Simulation summary

InAl3AsSb3 [Amm2, No. 38] was studied in r2SCAN meta-GGA, where its lowest optical phonon at the zone centre (negative if imaginary) equals 48.01 cm⁻¹, its mean lattice thermal conductivity at 300 K equals 23.28 W/(m K) and its mean lattice thermal conductivity at 300 K with a single isotope of each element equals 23.60 W/(m K). zincblende BeS ((110) biaxial strain, ε = +2%) was studied in DFT (PBEsol), where its lowest optical phonon at the zone centre (negative if imaginary) equals 537.7 cm⁻¹, its mean lattice thermal conductivity at 300 K equals 133.5 W/(m K) and its mean lattice thermal conductivity at 300 K with a single isotope of each element equals 143.5 W/(m K). AgCu2AsS4 [Pmn21] was studied in DFT (PBEsol), where its lowest optical phonon at the zone centre (negative if imaginary) equals 41.56 cm⁻¹. Within r2SCAN meta-GGA, NaGdSe2 [R-3m] (-2.4% biaxial strain in the (0001) plane, other dimensions held) is found to have a lowest optical phonon at the zone centre (negative if imaginary) of 116.2 cm⁻¹. Within r2SCAN meta-GGA, K2AgAuTe2 [P-6m2, No. 187] is found to have a lowest optical phonon at the zone centre (negative if imaginary) of 33.13 cm⁻¹. Within rVV10, Ni2Te [Cmcm] (+1% biaxial strain in the (010) plane) is found to have a lowest optical phonon at the zone centre (negative if imaginary) of 73.17 cm⁻¹. Within DFT (PBEsol), Ca4AsP11 [P1] (+2% biaxial strain in the (100) plane) is found to have a lowest optical phonon at the zone centre (negative if imaginary) of 46.34 cm⁻¹. Within r2SCAN meta-GGA, LaPdMnGe2 [I-4m2, No. 119] (under 10 GPa pressure) is found to have a lowest optical phonon at the zone centre (negative if imaginary) of 88.95 cm⁻¹. Within MACE-MPA-0 (machine-learned potential), IrWO4 [I41md, No. 109] is found to have a lowest optical phonon at the zone centre (negative if imaginary) of 103.0 cm⁻¹. Ga3AlAs2Bi2 [Cmm2, No. 35] was studied in PET-OMAD-S (machine-learned potential), where its lowest optical phonon at the zone centre (negative if imaginary) equals 40.19 cm⁻¹, its mean lattice thermal conductivity at 300 K equals 7.922 W/(m K) and its mean lattice thermal conductivity at 300 K with a single isotope of each element equals 7.962 W/(m K). Si2SnGe [Cc, No. 9] (+2% strain applied along the [001] axis) was studied in HSEsol, where its lowest optical phonon at the zone centre (negative if imaginary) equals 80.10 cm⁻¹. Within r2SCAN+D3(BJ), 1T-NbTe2 [P-3m1, No. 164] (+2.25% strain applied along the [11-20] axis) is found to have a lowest optical phonon at the zone centre (negative if imaginary) of 111.8 cm⁻¹. Within DFT (PBEsol), Mg5OTe4 [I-4m2, No. 119] is found to have a lowest optical phonon at the zone centre (negative if imaginary) of 24.38 cm⁻¹, a mean electronic relative permittivity of 5.918, a long-wavelength refractive index (mean over directions) of 2.433 and a birefringence (extraordinary less ordinary index) of 0.136. Within HISS, Heusler ScPd2In [Fm-3m] is found to have a lowest optical phonon at the zone centre (negative if imaginary) of 92.22 cm⁻¹. AgZn2AlTe4 [I-42m, No. 121] was studied in PET-OMat-S (machine-learned potential), where its lowest optical phonon at the zone centre (negative if imaginary) equals 38.37 cm⁻¹, its mean lattice thermal conductivity at 300 K equals 3.536 W/(m K), its lattice thermal conductivity across the c axis at 300 K equals 3.635 W/(m K), its lattice thermal conductivity along the c axis at 300 K equals 3.338 W/(m K) and its mean lattice thermal conductivity at 300 K with a single isotope of each element equals 3.574 W/(m K). Within DFT-LDA, Ga2Se2Te [I41md] (-4.5% biaxial strain in the (110) plane) is found to have a lowest optical phonon at the zone centre (negative if imaginary) of 41.27 cm⁻¹. Within MACE-MPA-0 (machine-learned potential), Zn2SnSe4 [I-4, No. 82] is found to have a lowest optical phonon at the zone centre (negative if imaginary) of 65.02 cm⁻¹. Na2YLaO4 [P2/m, No. 10] was studied in MACE-MPA-0 (machine-learned potential), where its lowest optical phonon at the zone centre (negative if imaginary) equals 65.03 cm⁻¹. Within DFT (PBEsol), LaPt12B6 [R-3m, No. 166] is found to have a lowest optical phonon at the zone centre (negative if imaginary) of -68.87 cm⁻¹. GaAl3PAs3 [Cm, No. 8] was studied in PET-OMat-S (machine-learned potential), where its lowest optical phonon at the zone centre (negative if imaginary) equals 65.85 cm⁻¹. SrRhGa6 [P4/mmm, No. 123] was studied in DFT (PBEsol), where its lowest optical phonon at the zone centre (negative if imaginary) equals 64.04 cm⁻¹, its resistivity from phonons at 300 K (in the basal plane) equals 16.85 μΩ cm, its resistivity from phonons at 300 K (along c) equals 33.58 μΩ cm, its electron-phonon coupling constant λ equals 0.493 and its electrons' mean free path at 300 K equals 7.569 nm. LaAl2C2 [P-3m1, No. 164] was studied in DFT (PBEsol), where its lowest optical phonon at the zone centre (negative if imaginary) equals 178.1 cm⁻¹. Ba3SrC8 [C2, No. 5] was studied in PET-OMAD-S+D3(BJ) (machine-learned potential), where its lowest optical phonon at the zone centre (negative if imaginary) equals 53.93 cm⁻¹. MgAg2SnSe4 [I-42m, No. 121] ((100) biaxial strain, ε = +1%) was studied in HSEsol, where its lowest optical phonon at the zone centre (negative if imaginary) equals 38.23 cm⁻¹.